Calculated properties

Compound & Space group & Method & Debye temperature [K] & experimental value \\
\hline
A15 triniobium aluminide & - & r²SCANh & 216 & Debye temperature = 290 K \\
vanadium aluminum carbide MAX phase & No. 194 & r²SCANh & 768 & Debye temperature = 658 K (211 MAX phase, calorimetric) \\